Computed values

r²SCAN+rVV10 run on Os(0001) on Si-terminated La2SiO5(010) (X1 oxyorthosilicate type) finished: interface spacing = 2.07 angstrom
r²SCAN+rVV10 run on W(110) on La-terminated La2SiO5(010) (X1 oxyorthosilicate type) finished: interface spacing = 2.22 angstrom
r²SCAN+rVV10 run on Cr(110) on Y2SiO5(001) (X2 oxyorthosilicate type) finished: interface spacing = 1.26 angstrom
r²SCAN+rVV10 run on Ru(0001) on ReO3(110) (rhenium trioxide structure) finished: interface spacing = 1.24 angstrom